Computed values

When ZrHf3C4 (Pmmm) is calculated with r2SCAN, the cell volume V is 101.1 Å³ and the number of atoms in the cell is 8.